Computed values

Crystal & Space group & Functional & Remark & Bulk over shear modulus & Longitudinal sound speed [km/s] & Transverse sound speed [km/s] & Mean sound speed [km/s] & Debye temperature [K] & Minimum lattice thermal conductivity [W/(m K)] \\
\hline
rhombohedral Sc₈SbAs₃Te₄ & R-3m & r2SCAN meta-GGA & metallic, and in good metals electrons carry most of the heat & 1.55 & 5.10 & 3.01 & 3.33 & 346 & 0.75 \\